Ba1 Br1 N3 (P21/m, no. 11) | DFT-r2SCAN | cell volume (10 atoms): 207.7 Å³
As1 Mg2 Ni3 (P63/mmc, no. 194) | DFT-r2SCAN | unit cell volume (12 atoms): 160.4 Å³
MgHgZn2Te4 (Fmm2) | DFT-r2SCAN | unit cell volume (32 atoms): 1007 Å³
Cd5 Hg1 Te6 (P31m, no. 157) | SevenNet-l3i5 (machine-learned potential) | unit cell volume (Z = 1): 438.4 Å³
Np3 Rb3 S8 U1 (R-3m, no. 166) | r²SCAN+rVV10 | cell volume (hexagonal axes): 1358 Å³ | number of formula units Z: 3 | volume per atom: 30.18 Å³
Ba7 La1 Mn1 Nb15 O48 (P1, no. 1) | DFT-r2SCAN | unit cell volume: 999.4 Å³ | number of atoms in the cell: 72
C5 Ti3 W1 Zr1 (R3m, no. 160) | PET-MAD-S 1.6 (machine-learned potential) | unit cell volume (hexagonal axes): 324.5 Å³ | number of atoms in the cell: 30
CuAu-I ordered InGaAs2 (P-4m2, no. 115) | PBE+D3 | volume of the conventional unit cell: 104.2 Å³ | number of atoms in the cell: 4
Hg3 Ni1 Pd4 (P4/mmm, no. 123) | DFT-r2SCAN | cell volume (Z = 1): 130.8 Å³
Fe1 Ir6 V3 (P21/m, no. 11) | DFT-r2SCAN | conventional cell volume (20 atoms): 273.2 Å³ | volume per atom: 13.66 Å³
H1 N1 Ti1 (F-43m, no. 216) | SCAN | unit cell volume: 100.9 Å³ | number of atoms in the cell: 12
Al4 Au4 Ba1 (I4/m, no. 87) | DFT-r2SCAN | unit-cell volume: 379.8 Å³ | number of atoms in the cell: 18 | volume per atom: 21.10 Å³
SnPb2Mg2Se2Te3 (Imm2) | DFT-HSE06 | conventional cell volume (20 atoms): 575.7 Å³ | volume per atom: 28.78 Å³
Al3B5N6P2 (P3m1) | rVV10 | unit cell volume: 216.2 Å³ | number of formula units Z: 1 | volume per atom: 13.51 Å³
O5 Te1 Tl1 V1 (Cc, no. 9) | r²SCAN+rVV10 | cell volume V: 489.0 Å³ | number of atoms in the cell: 32
Cs3KPt2H4 (P-4m2) | WC | cell volume: 272.6 Å³ | number of formula units Z: 1 | volume per atom: 27.26 Å³
Ga5P2As2Sb (Cm) | DFT-PBEsol | cell volume: 452.3 Å³ | number of formula units Z: 2
Bi1 Sb3 Sc4 (Cmmm, no. 65) | DFT-HSE06 | volume of the conventional unit cell (Z = 2): 410.6 Å³ | volume per atom: 25.66 Å³
Au4VO4 (I-42m) | MACE-MPA-0 (machine-learned potential) | conventional cell volume: 288.4 Å³ | number of formula units Z: 2
B3 In2 N4 P1 (Imm2, no. 44) | PET-OMat-S+D3(BJ) (machine-learned potential) | cell volume (20 atoms): 207.4 Å³
Al2 Si2 Zn1 (P2/c, no. 13) | DFT-r2SCAN | cell volume (80 atoms): 1396 Å³
Ag1 O6 Ra2 Re1 (Fm-3m, no. 225) | DFT-PBEsol | conventional cell volume (40 atoms): 610.0 Å³
Al5 As2 P3 (Cm, no. 8) | BEEF-vdW | volume of the unit cell: 438.4 Å³ | number of formula units Z: 2
Ba4GaO (P21/m) | DFT-r2SCAN | cell volume V (Z = 2): 488.8 Å³
ZrTiW (Imma) | DFT-r2SCAN | conventional cell volume: 223.3 Å³ | number of atoms in the cell: 12 | volume per atom: 18.61 Å³
Sb2 Sc1 (I4/mcm, no. 140) | vdW-DF-C09 | unit cell volume (12 atoms): 294.5 Å³
La1 Ni1 P1 (I41md, no. 109) | DFT-PBEsol | conventional cell volume (Z = 4): 221.3 Å³
Co2 Se4 Zn1 (Fd-3m, no. 227) | MACE-MPA-0 (machine-learned potential) | unit cell volume: 1069 Å³ | number of formula units Z: 8 | volume per atom: 19.09 Å³
La2 O7 Sr1 W1 (P21/c, no. 14) | r²SCAN+rVV10 | unit cell volume (44 atoms): 617.3 Å³ | volume per atom: 14.03 Å³
rutile vanadium dioxide (P42/mnm, no. 136) | DFT-PBE | unit cell volume (Z = 2): 59.75 Å³
Al2 B1 Ga2 N5 (Imm2, no. 44) | AM05 | cell volume V: 195.8 Å³ | number of formula units Z: 2
Mg3Rh2PdIn3 (P-62m) | DFT-HSE06 | volume of the conventional unit cell (Z = 1): 159.1 Å³ | volume per atom: 17.68 Å³